Computed values

Within DFT (r2SCAN), NaSrCo2F7 (Imma) is found to have a conventional cell volume of 584.3 Å³ and a number of formula units Z of 4.
In2Hf6N (P-3m1) was studied in DFT (r2SCAN), where its conventional cell volume equals 174.7 Å³ and its number of atoms in the cell equals 9.
PtRu3Y2 (R-3m) was studied in DFT-PBEsol, where its conventional cell volume (hexagonal axes, 18 atoms) equals 314.2 Å³.
SnBa2OS3 (Immm) was studied in PBEsol+U, where its conventional cell volume equals 331.1 Å³, its number of formula units Z equals 2 and its volume per atom equals 23.65 Å³.
AlCuRu (Fmmm) was studied in BLYP, where its conventional cell volume equals 347.6 Å³ and its number of atoms in the cell equals 24.
ScTi3Co8 (R3m) was studied in DFT (r2SCAN), where its conventional cell volume (hexagonal axes) equals 436.8 Å³ and its number of formula units Z equals 3.
Within MACE-MPA-0 (machine-learned potential), MgKRbO2 (I4mm) is found to have a conventional cell volume (10 atoms) of 239.1 Å³ and a volume per atom of 23.91 Å³.
Within PET-MAD-S 1.6 (machine-learned potential), Ir4La2GeSi3 (P-4m2) is found to have a conventional cell volume (10 atoms) of 178.4 Å³ and a volume per atom of 17.84 Å³.
Within DFT-PBEsol, ZnMgNa2B2N4 (C222) is found to have a conventional cell volume (20 atoms) of 288.7 Å³.
Within DFT (r2SCAN), Al2Ga4As3Sb3 (P3m1) is found to have a conventional cell volume of 311.2 Å³, a number of atoms in the cell of 12 and a volume per atom of 25.94 Å³.
PdMnP (P-62m) was studied in HSE12s (remark: not the ground state), where its conventional cell volume equals 136.1 Å³ and its number of formula units Z equals 3.
Within DFT (r2SCAN), Hg2CuTi-type CoTi2Ge is found to have a conventional cell volume (Z = 4) of 223.4 Å³.
Cd2PCl2 (C2/m) was studied in DFT-PBEsol, where its conventional cell volume equals 474.5 Å³, its number of atoms in the cell equals 20 and its volume per atom equals 23.72 Å³.
Si2N2O (Cmc21) was studied in MS1, where its conventional cell volume (Z = 4) equals 239.3 Å³.
Within MACE-MPA-0 (machine-learned potential), Mn2AsCl (P3m1) (remark: not the ground state) is found to have a conventional cell volume (4 atoms) of 98.42 Å³.
Within PET-MAD-S 1.6 (machine-learned potential), Nb2Ta3Si2C3 (Imm2) is found to have a conventional cell volume (20 atoms) of 266.6 Å³.
Within DFT (r2SCAN), Ir2TaScSb2 (I-42d) is found to have a conventional cell volume (Z = 4) of 487.2 Å³.
Ga2Al2InP3As2 (Cm) was studied in DFT (r2SCAN), where its conventional cell volume equals 446.4 Å³, its number of formula units Z equals 2 and its volume per atom equals 22.32 Å³.
Within DFT (r2SCAN), Sc2Ti4N3S3 (C2/c) is found to have a conventional cell volume of 615.4 Å³ and a number of atoms in the cell of 48.
Within DFT (r2SCAN), Li2AcInSe4 (I-42m) is found to have a conventional cell volume of 405.1 Å³ and a number of formula units Z of 2.
Within PET-OMat-S (machine-learned potential), Ga2AlPt9 (P-3m1) is found to have a conventional cell volume of 182.5 Å³ and a number of atoms in the cell of 12.
Within DFT-PBEsol, NbHfBa2O6 (P4/mmm) is found to have a conventional cell volume (10 atoms) of 139.8 Å³.
AlNi2Pt2Co4Si3 (Fmm2) was studied in DFT-PBEsol, where its conventional cell volume (48 atoms) equals 622.9 Å³.
Within DFT (r2SCAN), Tl11Rb8 (R-3c) is found to have a conventional cell volume (hexagonal axes) of 4961 Å³ and a number of atoms in the cell of 114.
Within DFT (r2SCAN), IrRhBa2O6 (C2/m) is found to have a conventional cell volume of 554.0 Å³, a number of formula units Z of 4 and a volume per atom of 13.85 Å³.
Within DFT (r2SCAN), GeSi5C6 (P-4m2) is found to have a conventional cell volume of 127.0 Å³ and a number of formula units Z of 1.
MoMgN2 (P63/mmc) was studied in AM05, where its conventional cell volume equals 77.32 Å³ and its number of atoms in the cell equals 8.
Within DFT-PBE, TbRbSe2 (R-3m) is found to have a conventional cell volume (hexagonal axes, Z = 3) of 376.8 Å³.
Within DFT-PBEsol, Bi4Sn3CdCu4 (P-43m) is found to have a conventional cell volume (Z = 1) of 279.8 Å³.
AlCrY2O6 (P4/mmm) was studied in hybrid DFT (HSE06) (remark: not the ground state), where its conventional cell volume equals 103.9 Å³ and its number of atoms in the cell equals 10.
Within DFT (r2SCAN), Ti3Fe4Si (Im-3m) is found to have a conventional cell volume (16 atoms) of 191.5 Å³.
Within DFT (r2SCAN), Ba3Bi2TeO9 (C2) is found to have a conventional cell volume (Z = 4) of 994.8 Å³.